HSE06 run on Sr₂InO₃F (space group No. 129) (remark: without LO-TO splitting) finished: highest-frequency Γ mode without LO–TO splitting = 650 cm⁻¹
PET-OMat-S (machine-learned potential) run on BaAu₂P₂ (space group No. 11) (remark: without LO-TO splitting) finished: highest-frequency Γ mode without LO–TO splitting = 253 cm⁻¹